B3LYP run on Cs2PbZn2S4 (space group C2/m) finished: theoretical VBM–CBM gap = 2.75 eV
r2SCAN+rVV10 run on TeO3(11-20)/MnO2(100) stack finished: work of separation (WoS) = 2.81 J/m², d_min (film–substrate) = 1.86 Å, interfacial dipole = 1.29 eV
r²SCAN run on beta-IrSn4, neutral Ir vacancy defect, at the Ir-rich extreme finished: defect formation energy without geometry optimisation = 2.34 eV, change in net magnetic moment = 0.0 μB
GGA-PBEsol run on orthorhombic La2Au(1 1 2) surface (space group Pnma, #62) finished: γ_surf = 0.95 J/m²
r²SCAN run on Y4Ge2SeS (space group R3m) finished: D_calc = 5.098 g/cm³, mean nearest-neighbor separation = 2.875 Å, cell parameter a = 4.047 Å, c-axis length = 84.30 Å, average distance from the Ge site to its 6 nearest neighbors = 2.847 Å
r2SCAN with spin–orbit coupling run on monoclinic B8O (space group Cm, #8), mobile holes (h⁺) finished: maximum PF/τ at 300 K = 22 ×10¹⁰ W/(m K² s), maximum PF/τ at 600 K = 56 ×10¹⁰ W/(m K² s), maximum PF/τ at 900 K = 87 ×10¹⁰ W/(m K² s)
optPBE-vdW run on orthorhombic nickel monosilicide (NiSi) (space group Pmmn, #59), [010]–[100] shear strain: +3.6% finished: N(E) within ~0.2 eV of E_F = 0.314 states/eV per atom, avg. Fermi velocity v_F = 5.619 10⁵ m/s, E(ε) − E(0) = 5.077 meV atom⁻¹, shear stress component = 3.798 GPa
r2SCAN with HSE06 band edges run on tetragonal lanthanum copper oxyselenide (LaCuOSe) (space group P4/nmm, #129), N atom occupying an O lattice site finished: (0/1-) CTL above the VBM = 0.04 eV, (0/1-) CTL below the CBM = 2.68 eV